DFT-HSE06 gives monoclinic GaScIn2N4 (space group Cm) a theoretical bandgap of 2.1 eV. GW (G0W0@r²SCAN) gives monoclinic In3AsS3 (space group Cm) a theoretical bandgap of 1.5 eV. DFT-r2SCAN gives cubic Cs2NaCdF6 (space group Fm-3m) (at 4 GPa) (remark: doubtful: a missing or small moment may come from starting with too little spin, or none) a theoretical bandgap of 0.0 eV. DFT-r2SCAN predicts that rhombohedral Na3MnH6 (space group R-3) (-1.2% equibiaxial strain in (11-20)) has a theoretical bandgap of 0.6 eV.